* GaIr₄Mn₃ (space group Pmmm): DFT-PBEsol (remark: doubtful) electronic density of states near the Fermi level (within about 0.4 eV) 0.622 states/eV per atom, spin polarization ratio near the Fermi energy 4.64 %, maximum local spin moment 2.884 μB
* CdBeS2 (space group I-42d), interstitial Be, in the growth that favours it most: r2SCAN with HSE06 band edges (remark: further charges may be stable) defect formation energy at the valence band maximum (q = +2) -1.30 eV, defect formation energy at the valence band maximum (q = +1) 1.42 eV, defect formation energy at the valence band maximum (q = 0) 4.09 eV
* RuSi (space group Immm): DFT-PBEsol lowest optical phonon frequency at Γ (imaginary shown as negative) 180.4 cm^-1
* InAl2As3 (space group Pmn21): r2SCAN+rVV10 calculated bandgap energy 0.8 eV
* Al₂C₃N₆ (space group R3̄c), substitutional Mg impurity at the Al site: r2SCAN with HSE06 band edges (remark: further charges may be stable) trap level Et − Ev (0/−) 0.99 eV, trap depth Ec − Et (0/−) 3.18 eV
* Ag₄NiTe₄ (space group Pca2₁): r2SCAN+rVV10 density 8.27 g/cc, formation energy ΔEcp relative to the most competing phases 47 meV atom⁻¹, cohesive energy of the solid 3.16 eV/atom, N(EF) 0.21 per eV per atom
* GeRh₈Sb₂ (space group Immm): DFT-r2SCAN closest Rh–Ge contact distance 2.55 Å, minimum Rh–Rh interatomic distance 2.63 Å, closest Rh–Sb contact distance 2.71 Å
* AuBaLaSe₂Te (space group Cmcm), Au-site vacancy: DFT-HSE06 trap level Et − Ev (0/−) 0.03 eV, trap depth Ec − Et (0/−) 1.74 eV
* CdHg₃S₄ (space group P4̄3m): GW (G₀W₀@HSE06) calculated lowest direct bandgap 0.704 eV, median of the energy distribution of optical transitions 4.375 eV
* (1 3 0)-oriented C₄Cr₄Y surface (space group I4/m), outermost layer Cr, subsurface CrC: DFT-r2SCAN directionally averaged tensile surface stress 0.3 N/m
* HfIn₂Mg₂Zr₃ (space group Fmmm): PET-OMat-S (machine-learned potential) E_form -0.1 eV/atom
* Ag2SnSe3 (space group Imm2), interstitial H: r2SCAN+rVV10 with HSE06 band edges trap level Et − Ev (+/0) 0.05 eV, trap depth Ec − Et (+/0) 0.06 eV
* amorphous Ge27Sb10Se34Te29: r2SCAN+rVV10 (remark: a learned potential made the glass) harmonic cV at 100 K 0.195 J g⁻¹ K⁻¹, harmonic cV at 150 K 0.225 J g⁻¹ K⁻¹, harmonic cV at 200 K 0.239 J g⁻¹ K⁻¹, harmonic cV at 250 K 0.246 J g⁻¹ K⁻¹, harmonic cV at room temperature 0.250 J g⁻¹ K⁻¹, harmonic cV at 400 K 0.255 J g⁻¹ K⁻¹
* GaSr₂Zn₃ (space group Cm): DFT-r2SCAN interband imaginary permittivity ε″ at 0.5 eV 56, interband imaginary permittivity ε″ at 0.75 eV 49, interband imaginary permittivity ε″ at 1 eV 40, interband imaginary permittivity ε″ at 1.25 eV 24, interband imaginary permittivity ε″ at 1.5 eV 22, interband imaginary permittivity ε″ at 2 eV 22
* CsMnCl3·2H2O (space group Pcca): r2SCAN+U mean atomic spin moment of manganese including its induced spin density 5 μB
* Cu₃Ga₄PtSr₂ (space group P4̄m2): DFT-r2SCAN CIE 1976 lightness 87, a* (CIELAB colour) 1, yellowness (b*) 7, chroma (C*ab) 7
* AgAlGaLiS₄ (space group I4̄): DFT-r2SCAN compression modulus 58 GPa
* B₄Mo₃O₁₂Sr (space group P1): r2SCAN+U closest B–O contact distance 1.34 Å, closest Mo–O contact distance 1.99 Å, closest Sr–O contact distance 2.47 Å
* AgPdSe₃ (space group C2/m): DFT-r2SCAN E_form -0.2 eV/atom
* GeO₂₄P₆Ti₄ (space group R3): r2SCAN+U hole eff. mass (ab plane) 10 mₑ, hole mass parallel to the c-axis 11 mₑ
* (0001)-oriented Pt₅Pu surface (space group P6/mmm), outermost layer 3 Pt, subsurface PuPt₂: DFT-r2SCAN electron work function 5.5 eV
* kurgantaite (SrCaB₅O₉Cl·H₂O): DFT-r2SCAN (remark: signs depend on the cell's orientation) linear electro-optic coefficient r42 2.78 pm/V, linear electro-optic coefficient r12 -2.43 pm/V, linear electro-optic coefficient r62 2.15 pm/V, linear electro-optic coefficient r51 1.40 pm/V, linear electro-optic coefficient r32 -1.36 pm/V, linear electro-optic coefficient r13 1.23 pm/V
* IrRuScTi (space group F4̄3m): DFT-r2SCAN E_form -0.9 eV/atom
* CdHg₂STe₂ (space group Cmc2₁), holes: HSE06 with spin–orbit coupling highest power factor normalised by the relaxation time at room temperature 5.0 ×10¹⁰ W/(m K² s), highest power factor normalised by the relaxation time at 600 K 14 ×10¹⁰ W/(m K² s), highest power factor normalised by the relaxation time at 900 K 23 ×10¹⁰ W/(m K² s)